Computed values

compound & space group & theory & remark & magnetic moment [μB per formula unit] \\
\hline
tetragonal UFe₂P₂ & I4/mmm & PBEsol & - & 0.35 \\
SbSI$_{3}$Cl$_{6}$ & R$\bar{3}$m, no. 166 & r2SCAN+D4 & - & 0.00 \\
CsInO & R3m, no. 160 & r2SCAN+rVV10 & - & 0.00 \\
NbVO4F2 & P31 & r2SCAN+rVV10 & - & 0.00 \\
Rb$_{2}$Fe$_{3}$O$_{4}$ & C2/c, no. 15 & r2SCAN & - & 0.00 \\
Mn$_{3}$Ni$_{4}$Al & P4/mmm, no. 123 & r2SCAN & - & 14.36 \\
Na$_{2}$CN$_{2}$ (sodium cyanamide) & Pa$\bar{3}$, no. 205 & r2SCAN & - & 0.00 \\
RbNiBr$_{3}$ (rubidium nickel tribromide) & P6$_{3}$/mmc, no. 194 & PBEsol+SOC & not the ground state & 1.99 \\
NdMnNiGe$_{2}$ & P4/nmm, no. 129 & r2SCAN & 4f moments left out & 0.00 \\
Sr3LaP3 & Cc & r2SCAN & - & 0.00 \\
Na$_{2}$PtH$_{6}$ & P$\bar{3}$1m, no. 162 & r2SCAN & - & 0.00 \\
FePS & P2$_{1}$/c, no. 14 & r2SCAN+rVV10 & - & 0.00 \\
CrCl3 & R-3c & r2SCAN & - & 3.0 \\
Mg$_{2}$CdZn$_{2}$Se$_{5}$ & Imm2, no. 44 & r2SCAN & - & 0.00 \\
KAcS2 & P63/mmc & r2SCAN+rVV10 & - & 0.00 \\
CaLaY$_{2}$Te$_{4}$ & P4/mmm, no. 123 & r2SCAN+rVV10 & - & 0.00 \\
Li$_{2}$PdO$_{2}$ & P$\bar{4}$m2, no. 115 & r2SCAN & - & 0.00 \\
manganese cordierite Mn$_{2}$Al$_{4}$Si$_{5}$O$_{18}$ & - & r2SCAN+U & the magnetic order is undecided & 0.00 \\
La2RuN3 & Immm & r2SCAN & - & 0.00 \\
FeOCl (ferric oxychloride) & P2/c, no. 13 & rVV10 & - & 0.00 \\
Fe$_{2}$Ir$_{3}$Zn & P4/mmm, no. 123 & LDA & - & 3.47 \\
GaRh3O6 & R-3 & r2SCAN & - & 0.00 \\
LiThRhPb & F$\bar{4}$3m, no. 216 & r2SCAN & - & 0.00 \\
Cs$_{2}$TlUBr$_{6}$ & Pmmn, no. 59 & r2SCAN+U & - & 3.0 \\